DFT results

Compound  Symmetry  Method  Unit cell volume (12 atoms) [Å³]
ordered W0.25Mo0.75Se2  P-6m2, No. 187  PET-MAD-S 1.6+D3(BJ) (machine-learned potential)  249.0